Computed values

PET-MAD-S 1.6+D3(BJ) (machine-learned potential) gives AlBAs2 in P-6m2 (remark: doubtful: it relaxed to a cell whose proportions differ from the given one's by over 8%) a volume of the conventional unit cell (Z = 1) of 91.95 Å³.

PET-OMat-S (machine-learned potential) predicts that hexagonal TiPd7 intermetallic in P-6m2 has a volume of the conventional unit cell (8 atoms) of 121.8 Å³ and a volume per atom of 15.23 Å³.

r2SCAN predicts that monoclinic Mg2CdHgZnS5 in Cm has a volume of the conventional unit cell (20 atoms) of 462.4 Å³ and a volume per atom of 23.12 Å³.

r2SCAN gives cubic GaCdBi2 intermetallic in Fm-3m a volume of the conventional unit cell of 424.5 Å³ and a number of formula units Z of 4.